- KORb (P4/nmm): r2SCAN energy above competing phases 23 meV/atom
- F5InSn2 (P-1): r2SCAN energy above competing phases 60 meV/atom
- Sr2FeO4 (Cmce): r2SCAN+U energy above competing phases -24 meV/atom
- Li2O3Si (C2221): r2SCAN energy above competing phases 34 meV/atom
- FeO (P2): r2SCAN+U energy above competing phases 19 meV/atom
- BeMnAlO4 (P21/c): r2SCAN+U energy above competing phases 6 meV/atom
- CsInS4Si (C2): r2SCAN+rVV10 energy above competing phases 29 meV/atom
- CrAsO4 (I41md): r2SCAN+U energy above competing phases 9 meV/atom
- Lu2Si4TaW2 (P21/c): PBE energy above competing phases -29 meV/atom
- AlCs2LuO4 (P21): r2SCAN energy above competing phases 17 meV/atom
- Al2O6SrTh (I4/mmm): r2SCAN energy above competing phases 35 meV/atom
- rhombohedral BaO3Ti: r2SCAN energy above competing phases -41 meV/atom